DFT results

Calculations on D1a WNi4 with AM05 yield a volume of the unit cell of 111.7 Å³, a number of atoms in the cell of 10 and a volume per atom of 11.17 Å³.